Computed values

Compound	Space group	Method	Remark	Result
CsHf6Si6Sb4Te2	I4/mmm, #139	r²SCAN+rVV10	-	total spin moment 0.00 μB per formula unit
NbPd5Ag2	I4/mmm	DFT-r2SCAN	-	total spin moment 0.00 μB per formula unit
Ca2Ga2SiO6(OH)2	I-42m, #121	DFT-r2SCAN	-	net moment 0.00 μB/formula unit
Nb2VS4	Pbcn, #60	r²SCAN+rVV10	-	net moment 0.00 μB/formula unit
Na2CuSb	Cmcm	r²SCAN+rVV10	-	total magnetization per formula unit 0.00 Bohr magnetons
CsSi2P3	P-4m2, #115	DFT-r2SCAN	-	magnetic moment per formula unit 0.00 μB
Sc3B4C	C2/m, #12	DFT-r2SCAN	-	magnetic moment per formula unit 0.00 μB
Zr3WN6	Ia-3	DFT-r2SCAN	-	net moment 0.00 μB/formula unit
SrIn2As2	P63/mmc, #194	DFT-HSE06	-	net magnetic moment 0.00 μB per formula unit
Ca3Ni2Sn7	Cmmm, #65	r²SCAN+rVV10	-	magnetic moment per formula unit 0.00 μB
CdVO3	Pnma	DFT-PBE	-	magnetic moment per formula unit 1.0 μB
Fe2MnCo5Al4	I4/mmm, #139	DFT-PBEsol	another spin order may be lower	net magnetic moment 11.08 μB/formula unit
LaAu	Cmcm	DFT-r2SCAN	-	magnetic moment per formula unit 0.00 μB
HfMnP	P-62m, #189	DFT-r2SCAN	-	net moment per formula unit 0.00 μB
Pd2CoSn	F-43m	DFT-PBEsol	another spin order may be lower	net moment 1.22 μB/formula unit
Sc2UO5F2	Cmmm, #65	DFT-r2SCAN	-	magnetic moment per formula unit 0.00 μB
Cr2IBrCl2	Pm, #6	r²SCAN+rVV10	-	net moment per formula unit 0.00 μB
LiMgPd2Sb2	I-42d, #122	DFT-r2SCAN	-	total spin moment per formula unit 0.00 μB
brownmillerite-type Sr2In2O5	-	r²SCANh	-	total magnetic moment 0.00 μB per formula unit
LiMgAlH6	P42nm, #102	DFT-r2SCAN	-	net magnetic moment 0.00 μB/formula unit
CsVN2	Fd-3m, #227	DFT-r2SCAN	-	total magnetization per formula unit 0.00 Bohr magnetons
LaInMo2O8	P4/nnc, #126	DFT-r2SCAN	-	total magnetic moment per formula unit 0.00 μB
Fe2SnPb3	Fmm2, #42	DFT-PBEsol	another spin order may be lower	magnetic moment per formula unit 4.35 μB
ZrPb3	Pm-3m, #221	DFT-PBE	-	net magnetic moment 0.00 μB per formula unit